Al<sub>3</sub>GaO<sub>6</sub> [#2], magnesium substituting for gallium (Mg<sub>Ga</sub>) / DD-RSH-CAM (remark: further charges may be stable) / zero-phonon transition energy for electron capture by the q = 0 defect: 5.25 eV / Franck–Condon shift for electron capture at charge 0: 1.65 eV / average vibrational quantum for electron capture by a centre of charge 0: 72 meV / lower-bound Huang-Rhys factor for capture of an electron by the defect with charge 0: 22.8 / classical electron capture barrier for charge state 0: 1.96 eV / luminescence band maximum for radiative capture of an electron by the defect with charge 0: 3.60 eV
orthorhombic lanthanum disulphide, sulfur-site vacancy (V<sub>S</sub>), Wyck. 4c, x/a = 0.39, y/b = 0.25, z/c = 0.14 / r2SCAN with HSE06 band edges / zero-phonon transition energy for electron capture by the q = +2 defect: 0.79 eV / classical electron capture barrier for charge state +2: 0.00 eV